Compound	Symmetry	Functional	Result
barium zinc oxysulfide	Cmcm	HSE06	unit cell volume 313.3 Å³; number of atoms in the cell 16
PdRhO4	Cmmm	PBEsol	unit cell volume (Z = 2) 125.6 Å³